First-principles data

DFT (r2SCAN) predicts that HfOS in P4/nmm has a magnetic moment per formula unit of 0.00 μB.
DFT (r2SCAN) gives Sr8Ca2La in C2/m a magnetic moment of 0.00 μB/formula unit.
DFT (r2SCAN) gives CaCuF4 in I4/mcm a total magnetic moment per formula unit of 0.00 μB.
PBE+U gives α-MnAs in P63/mmc a net magnetic moment of 4.03 μB per formula unit.
DFT (r2SCAN) predicts that HfMoO5 in P21/c has a magnetic moment of 0.00 μB/formula unit.
DFT (PBE) predicts that ZrVW in Imma has a magnetic moment of 0.00 μB per formula unit.
r2SCAN+rVV10 predicts that Rb2PdF4 in C2/m has a total magnetic moment of 0.00 μB per formula unit.
DFT (r2SCAN) gives MgCuSiO4 in Imma (remark: another spin order may be lower) a total spin moment of 1.00 μB/formula unit.
DFT (r2SCAN) gives RaAg2S2 in P-3m1 a net moment per formula unit of 0.00 μB.
r2SCAN+U gives Ca3CdCr8O16 in Pmm2 a magnetic moment per formula unit of 0.00 μB.
DFT (r2SCAN) predicts that ErRuIr in Imma (remark: 4f moments left out) has a total magnetic moment of 0.27 μB/formula unit.
r2SCAN+rVV10 gives arsenopyrite-type RuAsS a total magnetic moment per formula unit of 0.00 μB.
vdW-DF-cx predicts that YCo2P2 in I4/mmm (remark: other calculations of this phase find no net moment) has a net moment per formula unit of 1.31 μB.
DFT (r2SCAN) gives Ta4Ni3 in P6/mmm a total spin moment per formula unit of 0.00 μB.
r2SCANh predicts that Ag16Zn8SnSi7O32 in P1 has a total spin moment per formula unit of 0.00 μB.
r2SCAN+U+rVV10 gives RbTlNiCl6 in P312 a magnetic moment per formula unit of 2.00 μB.